Simulation summary

* Sc2RuIr intermetallic (P4/mmm, No. 123): SevenNet-0 (machine-learned potential) cell volume (4 atoms) 66.77 Å³
* C2H12FeN10O6 (P-1, No. 2): r2SCAN+rVV10 cell volume 277.4 Å³, number of formula units Z 1